Calculated properties

- Ba<sub>2</sub>CdO<sub>3</sub> (Immm, #71): MACE-MPA-0 (machine-learned potential) volume of the conventional unit cell 228.4 Å³, number of formula units Z 2, volume per atom 19.04 Å³
- B<sub>2</sub>Co<sub>2</sub>La (I4/mmm, #139): SevenNet-l3i5 (machine-learned potential) volume of the conventional unit cell 133.2 Å³, number of formula units Z 2
- LaBiAl2O6 (P42/mcm): SevenNet-l3i5 (machine-learned potential) volume of the conventional unit cell 221.2 Å³, number of atoms in the cell 20
- AgCuLi<sub>5</sub> (Imm2, #44): HSE12 volume of the conventional unit cell 229.5 Å³, number of formula units Z 2
- NbWAl10 (R-3): PET-OMAD-S (machine-learned potential) volume of the conventional unit cell (hexagonal axes, Z = 3) 558.8 Å³
- LiScSeTe (P3m1, #156): PET-MAD-S 1.6 (machine-learned potential) volume of the conventional unit cell (4 atoms) 102.3 Å³
- CdCl2-type nickel chloride (R-3m, #166): rev-vdW-DF2 volume of the conventional unit cell (hexagonal axes) 174.8 Å³, number of atoms in the cell 9
- O<sub>4</sub>Sn<sub>3</sub>Sr (Cm, #8): r2SCAN+rVV10 volume of the conventional unit cell 278.9 Å³, number of formula units Z 2